1. silver vanadium phosphorus oxide in C2/m, No. 12: DFT (r2SCAN) position of the strongest Raman peak 791 cm⁻¹, percent area of the most intense Raman band 29, scattering efficiency of the strongest Raman line 1500 ×10⁻⁹ per cm per sr, Raman efficiency (total) 5200 ×10⁻⁹ per cm per sr, isotropic average of the electronic dielectric tensor 4.59
2. sodium tetrahydroxozincate in P2$_{1}$/c, No. 14: DFT (r2SCAN) position of the strongest Raman peak 3626 cm⁻¹, percent area of the most intense Raman band 22, scattering efficiency of the strongest Raman line 61 ×10⁻⁹ per cm per sr, Raman efficiency (total) 280 ×10⁻⁹ per cm per sr, isotropic average of the electronic dielectric tensor 2.50
3. ordered ZnTe$_{0.5}$S$_{0.5}$ in P$\bar{4}$m2, No. 115: DFT (r2SCAN) position of the strongest Raman peak 191 cm⁻¹, percent area of the most intense Raman band 88, scattering efficiency of the strongest Raman line 490 ×10⁻⁹ per cm per sr, Raman efficiency (total) 560 ×10⁻⁹ per cm per sr, isotropic average of the electronic dielectric tensor 6.73
4. BaLa2S4 in I-42d: r2SCAN+rVV10 and r2SCAN position of the strongest Raman peak 178 cm⁻¹, percent area of the most intense Raman band 39, scattering efficiency of the strongest Raman line 410 ×10⁻⁹ per cm per sr, Raman efficiency (total) 1100 ×10⁻⁹ per cm per sr, isotropic average of the electronic dielectric tensor 6.58
5. MgPd2Sn in Fm-3m: DFT (r2SCAN) position of the strongest Raman peak 96 cm⁻¹
6. tetragonal tantalum oxyphosphate: DFT (r2SCAN) position of the strongest Raman peak 670 cm⁻¹, percent area of the most intense Raman band 52, scattering efficiency of the strongest Raman line 790 ×10⁻⁹ per cm per sr, Raman efficiency (total) 1500 ×10⁻⁹ per cm per sr, isotropic average of the electronic dielectric tensor 3.72
7. BiInO3 in R3c: DFT (r2SCAN) position of the strongest Raman peak 141 cm⁻¹, percent area of the most intense Raman band 24, scattering efficiency of the strongest Raman line 750 ×10⁻⁹ per cm per sr, Raman efficiency (total) 3100 ×10⁻⁹ per cm per sr, isotropic average of the electronic dielectric tensor 5.33
8. low-temperature phase manganese bismuth: DFT (r2SCAN) position of the strongest Raman peak 74 cm⁻¹
9. SbPS in P1, No. 1: r2SCAN+rVV10 and r2SCAN position of the strongest Raman peak 272 cm⁻¹, percent area of the most intense Raman band 44, scattering efficiency of the strongest Raman line 43000 ×10⁻⁹ per cm per sr, Raman efficiency (total) 98000 ×10⁻⁹ per cm per sr, isotropic average of the electronic dielectric tensor 9.54
10. Ni$_{4}$TiZr$_{2}$Sb$_{4}$ in I$\bar{4}$2m, No. 121: DFT (r2SCAN) position of the strongest Raman peak 222 cm⁻¹, percent area of the most intense Raman band 39, scattering efficiency of the strongest Raman line 3600 ×10⁻⁹ per cm per sr, Raman efficiency (total) 9400 ×10⁻⁹ per cm per sr, isotropic average of the electronic dielectric tensor 18.84
11. Ca2LaTaN4 in Pmn21: DFT (r2SCAN) position of the strongest Raman peak 406 cm⁻¹, percent area of the most intense Raman band 16, scattering efficiency of the strongest Raman line 210 ×10⁻⁹ per cm per sr, Raman efficiency (total) 1300 ×10⁻⁹ per cm per sr, isotropic average of the electronic dielectric tensor 5.38
12. Nb$_{4}$BaO$_{11}$ in P6$_{3}$22, No. 182: DFT (r2SCAN) position of the strongest Raman peak 126 cm⁻¹, percent area of the most intense Raman band 29, scattering efficiency of the strongest Raman line 570 ×10⁻⁹ per cm per sr, Raman efficiency (total) 2000 ×10⁻⁹ per cm per sr, isotropic average of the electronic dielectric tensor 5.72